formula; space group; case; functional; remark; result; expt.
Mo₂La₃O₁₀; P1, #1; -; r2SCAN+U; -; volume 14.4 Å³ per atom; -
FeGe₂ (iron digermanide); P4₂/mnm, #136; -; DFT-HSE06; -; sizes of the largest moments within atomic spheres (Fe) 1.56 μB; FeGe2 (I4/mcm): ordered moment 1 μB (for Fe, 4.2 K, approximate)
Zn₂Sr; I4₁/amd, #141; -; DFT-r2SCAN; -; "shear modulus 8.6 GPa; Young's modulus 24.1 GPa; Poisson ratio 0.40; density 4.77 g/cm³; hydrostatic bulk modulus 39.2 GPa; universal anisotropy index 5.2"; -
Hg₂SrF₈; I4̄, #82; -; DFT-r2SCAN; -; net magnetic moment 0.00 μB per atom; -
Cu9ZnGa2; P4/mmm; -; DFT-r2SCAN; -; bulk modulus 149 GPa; -
Zn₃Mg₃La; P6₃/m, #176; -; DFT-r2SCAN; -; "mean Bader charge (La) 1.25 e; mean Bader charge (Mg) 1.15 e; mean Bader charge (Zn) -1.56 e"; -
Ag₃Sb; Pmm2, #25; -; PBEsol + spin-orbit coupling; -; "resistivity rise at 300 K 0.34 % per K; resistivity at 77 K 4.2 μΩ cm; resistivity of 8nm wire along best of three axes at 300 K 25 μΩ cm; current weighted mean free path at 300 K 7.1 nm; Drude lifetime at 300 K 6.6 fs; electronic thermal conductivity by Wiedemann Franz at 300 K 40 W/(m K)"; -
Pmmn CrSBr(001) on C2/c BiVO4(110); -; -; r2SCAN+rVV10; -; "work of separation 0.236 J/m²; shortest distance across 2.91 Å; interface dipole 0.0449 eV"; -
Al₃In₂PdY₃; P6̄2m, #189; -; DFT-r2SCAN; -; "permittivity at 633 nm (ε1) 3.3; permittivity at 633 nm (ε2) 19"; -
MgPt3Si; Cm; -; DFT-r2SCAN; -; "electrons per atom (filled shells, Pt 5d) 9.1; band centre from the Fermi level (filled shells, Pt 5d) -3.64 eV; electrons per atom (filled shells, Si 3p) 2.9; band centre from the Fermi level (filled shells, Si 3p) -4.95 eV"; -
Ir3Cu5; P4mm; -; BLYP; doubtful: it includes the strain energy of another functional's geometry; formation energy 0.17 eV per atom; -
CuPt₃Ba₈; R3̄m, #166; -; r2SCAN+rVV10; -; "exfoliation energy 31.5 meV/Å²; exfoliation energy 190 meV/atom; exfoliation energy from a better stacking 31.8 meV/Å²; layer states at Fermi level 0.89 per eV per atom; layer work function 2.65 eV"; -
CoFe₂Ge; F4̄3m, #216; -; LAK; doubtful: it includes the strain energy of another functional's geometry; formation energy 0.03 eV per atom; -
GdBa₂Cl₇; P2₁/c, #14; -; r2SCAN+rVV10; -; "vibrational free energy (50 K) 25 meV/atom; vibrational free energy (100 K) 19 meV/atom; vibrational free energy (200 K) -5 meV/atom; vibrational free energy (298 K) -40 meV/atom; vibrational free energy (600 K) -191 meV/atom; vibrational free energy (1000 K) -451 meV/atom"; -
GaIrGe; F4̄3m, #216; in the unit cell of CoGaGe; DFT-r2SCAN; -; lowest optical phonon at the zone centre (negative if imaginary) 236.1 cm⁻¹; -
Ni₂Ca₃Sr; C2/m, #12; -; r2SCAN+rVV10; -; "nearest neighbours (Ni–Ni) 2.30 Å; nearest neighbours (Ca–Ni) 2.81 Å; nearest neighbours (Sr–Ni) 3.03 Å"; -
NaLiHfO3; C2/c; -; r2SCAN + spin-orbit coupling; -; r2SCAN gap with the coupling 5.03 eV; -
PuMg₂RbCl₈; P1̄, #2; -; r2SCAN+rVV10; -; "sizes of spin moments (with spin-orbit coupling, Pu) 4.53 μB; net spin moment (with spin-orbit coupling) 4.85 μB per formula unit"; -
Nb₂Ti₂C₃; C2/m, #12; -; DFT-r2SCAN; -; "electrons per atom (filled shells, Ti 3d) 2.8; band centre from the Fermi level (filled shells, Ti 3d) -2.85 eV; electrons per atom (filled shells, Nb 4d) 4.0; band centre from the Fermi level (filled shells, Nb 4d) -3.21 eV; electrons per atom (filled shells, C 2p) 3.3; band centre from the Fermi level (filled shells, C 2p) -3.82 eV"; -
Mg₂Pb₂S₃Se; R3̄m, #166; -; PET-OMAD-S (machine-learned potential); -; lowest optical phonon at the zone centre (negative if imaginary) 47.63 cm⁻¹; -
AgMnLaSi₂; I4̄m2, #119; -; r2SCAN + spin-orbit coupling; -; "orbital moments (spins along c, Ag) 0.007 μB; orbital moments (spins along a, Ag) 0.004 μB"; -
amorphous Zr0.9Zn0.1O1.9 on GaN; -; -; r2SCAN with hybrid band edges; "a learned potential made the glass; this method failed a lab check: barrier for electrons"; electron barrier 1.322 eV; -
Au₂YTe₃; C2/m, #12; -; DFT-HSE06; -; calculated band gap with spin-orbit coupling 0.00 eV; -
Th₂CeO₆; P3̄m1, #164; -; DFT-r2SCAN; -; "electron density of states mass 22 m_e; effective density of conduction states at 300 K 2.6e+21 per cm³; distance to the next conduction band 0.00 eV; hole mass 1.5 m_e; hole density of states mass 7.2 m_e; effective density of valence states at 300 K 4.8e+20 per cm³"; -